Computed values

At the r2SCAN+rVV10 level, NbRh3(100) on a cubic PbTiO3(100) substrate (remark: this method failed a lab check: work of separation) shows an ideal work of separation of 3.22 J m⁻².
At the PET-OMat-S+D3(BJ) (machine-learned potential) level, ordered In0.125Ga0.875Sb in R3m, #160 shows a G_VRH of 26.93 GPa, a polycrystalline Young's modulus (Hill) of 67.90 GPa, an elastic constant C11 of 87.09 GPa, an elastic constant C12 of 29.29 GPa, an elastic constant C13 of 24.12 GPa and an elastic constant C33 of 96.28 GPa.
According to r2SCAN, Y2Mg3Zn2 in C2/m, #12 has a minimum Zn–Zn interatomic distance of 2.53 angstrom, a NN Mg–Zn separation of 2.77 angstrom and a NN Y–Zn separation of 3.01 angstrom.
According to r2SCAN+rVV10, a neutral vacancy on the selenium sublattice (V_Se) in In2TeSe2 in I4_1md, #109 (Se-rich) has a formation energy of the unrelaxed defect of 2.94 eV and a change in net magnetisation of 0.0 μ_B.